Compound & Theory & Valence band offset of BaZrN2 with respect to PdSe2 [eV] \\
\hline
BaZrN2 (001) (P4/nmm)/PdSe2 (001) (Pbca) heterojunction & r2SCAN+rVV10 with HSE06 band edges & 0.13 \\